Computed values

Within r2SCAN+U, Fe2O3 (P3121) is found to have a unit cell volume of 217.3 Å³, a number of formula units Z of 3 and a volume per atom of 14.49 Å³. Within HSE06 hybrid DFT, Ruddlesden–Popper O7Sr3Ti2 is found to have a unit cell volume of 307.4 Å³ and a number of atoms in the cell of 24. Within r2SCAN meta-GGA, RhCu2In (Cmmm) is found to have a cell volume (8 atoms) of 113.4 Å³. Within r2SCAN meta-GGA, C2NdNi (Amm2, #38) is found to have a unit cell volume of 105.8 Å³, a number of atoms in the cell of 8 and a volume per atom of 13.22 Å³.